Calculated properties

According to M06-SX, Mg$_2$LaAs$_2$ [P$\bar{3}$m1, no. 164] has a theoretical E$_{gap}$ of 0.00 eV. At the r²SCAN level, Sb-121 Moessbauer spectrometry of Er$_5$Au$_2$Sb [I4/mcm, no. 140] shows a Sb Mössbauer isomer shift with respect to InSb of 1.74 mm/s, a quadrupolar coupling constant at the Sb nucleus of 2.48 mm/s, an EFG V$_{zz}$ (Sb) of -5.65 ×10²¹ V/m² and an asymmetry parameter of the electric field gradient at Sb of 0.00. According to r²SCAN, amorphous Al50Si50 oxide (remark: a learned potential made the glass) has a static dielectric constant of 5.721. At the r²SCAN level, Sr$_2$PtIn$_2$ [C2/m, no. 12] shows a CIELAB lightness L* of 78, an a* value of 0.00, a b* of 6 and a colour coordinate C* (CIELAB) of 6. At the r²SCAN+SOC level, electrons in Ta2Co2AlSb [I-42d] (remark: The undoped crystal's own electrons and holes change the coefficient by 10 μV/K or more up to 10¹⁸ per cm³ at 900 K, and the second set's often at heavier doping and lower temperature too. Those values hang on the gap, and on giving electrons and holes the same relaxation time. HSE06 gives these bands a gap of 1.31 eV) shows a S (600 K, doping 1e+18 cm⁻³) of -691 uV/K, a S (600 K, doping 1e+19 cm⁻³) of -494 uV/K, a S (600 K, doping 1e+20 cm⁻³) of -300 uV/K and a S (600 K, doping 1e+21 cm⁻³) of -136 uV/K. According to DFT-LDA, K$_2$TeCl$_4$I$_2$ [I4/mmm, no. 139] (remark: without LO-TO splitting) has a highest phonon wavenumber at q = 0 (without LO–TO splitting) of 287 cm⁻¹. At the r²SCAN level, SrRuO3(O2) [P21/m] shows an E$_f$ of -1.41 eV per atom. At the r²SCAN level, the ullmannite-type IrSbSe(110) surface (top layer Se, then Ir$_2$SbSe, from the bulk band edges) shows a surface IP of 5.43 eV. At the HSE level, C₈N₈Ni₂W [I4/mcm] shows a theoretical E$_{gap}$ of 2.53 eV. According to r²SCAN, TaSeO5 [P1] has a maximum longitudinal piezoelectric coefficient e$_{33}$* of 0.74 C m⁻², a largest electromechanical coupling k_t² of 8.5 %, a largest effective e$_{31}$ of a substrate-clamped film of 0.95 C m⁻² and a maximum energy harvesting figure of merit of 6.2 GPa. At the r²SCAN+rVV10 level, Na3Tl3MgCl8 [R-3m] shows an E$_{hull}$ of 40 meV atom⁻¹, a crystal binding energy relative to isolated atoms of 3.28 eV per atom, a D$_{calc}$ of 4.04 g/cm^3 and a ΔE$_f$ with SOC of -1.724 eV per atom. At the GGA-PBEsol level, ZnSnSe [P3m1, no. 156] shows a bulk elastic modulus of 58 GPa. At the r²SCAN+rVV10 level, TiRuS$_3$ [P2$_1$/c, no. 14] shows a cell volume per atom of 16.6 Å³/atom. According to r²SCAN+U, Li$_2$NiMn$_2$O$_6$ [Cmce, no. 64] has an effective electron mass in the b direction of 3.7 m0 and a m$_e$* along a of 6.7 m0. According to r²SCAN, PbW$_2$O$_6$ [Fm$\bar{3}$m, no. 225] has a bulk elastic modulus of 239 GPa. At the optB86b-vdW level, Nb$_4$VMo [P$\bar{3}$m1, no. 164] shows a cell volume per atom of 16.6 Å³/atom.